{"compound": "GaSb(110)/ScCl₃(0001) interface", "method": "r2SCAN+rVV10 with HSE06 band edges", "valence band step from ScCl₃ to GaSb [eV]": 4.23, "conduction band step from ScCl₃ to GaSb [eV]": -0.307}
{"compound": "MoSe₂(0001)/AlSb(111)B interface", "method": "r2SCAN+rVV10 with HSE06 band edges", "valence band step from AlSb to MoSe₂ [eV]": 0.08, "conduction band step from AlSb to MoSe₂ [eV]": -0.07}
{"compound": "CaO(100)/SrTiO₃(100) interface", "method": "r2SCAN+rVV10 with HSE06 band edges", "valence band step from SrTiO₃ to CaO [eV]": -0.73, "conduction band step from SrTiO₃ to CaO [eV]": 1.25}
{"compound": "CaGa₄O₇(100)/CsCl(100) interface", "method": "r2SCAN+rVV10 with HSE06 band edges", "valence band step from CsCl to CaGa₄O₇ [eV]": -0.407, "conduction band step from CsCl to CaGa₄O₇ [eV]": -2.51}
{"compound": "ZnSe(110)/cubic La₂O₃(110) interface", "method": "r2SCAN+rVV10 with HSE06 band edges", "valence band step from La₂O₃ to ZnSe [eV]": 1.70, "conduction band step from La₂O₃ to ZnSe [eV]": -0.873}
{"compound": "MoO₃(100)/La₂O₂Se(0001) interface", "method": "r2SCAN+rVV10 with HSE06 band edges", "valence band step from La₂O₂Se to MoO₃ [eV]": -3.33, "conduction band step from La₂O₂Se to MoO₃ [eV]": -3.39}
{"compound": "ThOSe(001)/WSe₂(0001) interface", "method": "r2SCAN+rVV10 with HSE06 band edges", "valence band step from WSe₂ to ThOSe [eV]": -1.09, "conduction band step from WSe₂ to ThOSe [eV]": -1.20}
{"compound": "hexagonal MoS₂(0001)/BiS₂(110) interface", "method": "r2SCAN+rVV10 with HSE06 band edges", "valence band step from BiS₂ to MoS₂ [eV]": -0.26}